First-principles data

Calculations on monoclinic RbInSeS in P2/m with r2SCAN (remark: doubtful) yield a hole mass (harmonic mean over directions) of 0.738 m_e. Calculations on electron carriers in alpha-cadmium chromate with HSE06+SOC yield a highest power factor over relaxation time (300 K) of 11 ×10¹⁰ W/(m K² s), a highest power factor over relaxation time (600 K) of 27 ×10¹⁰ W/(m K² s) and a highest power factor over relaxation time (900 K) of 32 ×10¹⁰ W/(m K² s).